Calculated properties

We ran DFT-LDA on pyrite-type SiO2 (No. 205) and found that its cell volume V (12 atoms) is 86.16 Å³.